First-principles data

r2SCAN+U predicts that CoCaSrO4 [P-1, triclinic] has a shortest Co–O distance of 1.76 Å, a shortest Ca–O distance of 2.33 Å and a shortest Sr–O distance of 2.46 Å.